DFT results

Ti5ZnSb2 (space group I4/mcm) by PET-OMAD-S (machine-learned potential) (remark: without LO-TO splitting) -> highest zone-center phonon frequency 330 cm-1
Li3AlCrO5 (space group Pna21) by r²SCAN+U (remark: the magnetic order is undecided) -> largest atomic moment 1.50 μB, magnetisation 0.23 T, lead of parallel spins over the best other order 0.0 meV per magnetic atom